Simulation summary

Calculations on the C_i defect in O0.625Al0.25Hf0.125 glass (mean of the individual site values) with DFT-HSE06 (remark: this method failed its lab check; a learned potential made the glass) yield an effective correlation energy U (charge -3) of -0.97 eV.
Calculations on the Cu_Si defect in Si0.4N0.4O0.2 glass (mean of the individual site values) with DFT-HSE06 (remark: this method failed its lab check in oxides; a learned potential made the glass; only 1 of 6 sites gave a value) yield an effective correlation energy U (charge -1) of 1.34 eV.
With DFT-HSE06, we obtain for the C_O defect in O0.6La0.4 glass (mean of the individual site values) (remark: this method failed its lab check; a learned potential made the glass) an effective correlation energy U (charge +1) of 0.39 eV, an effective correlation energy U (charge 0) of 0.07 eV and an effective correlation energy U (charge -1) of -0.29 eV.
With DFT-HSE06, we obtain for the B_i defect in O0.6667Hf0.1667Si0.1667 glass (mean of the individual site values) (remark: this method failed its lab check; a learned potential made the glass) an effective correlation energy U (charge +2) of -1.68 eV.
With DFT-HSE06, we obtain for the Cu_Ti defect in O0.6667Ti0.3333 glass (mean of the individual site values) (remark: this method failed its lab check; a learned potential made the glass) an effective correlation energy U (charge -2) of 2.30 eV.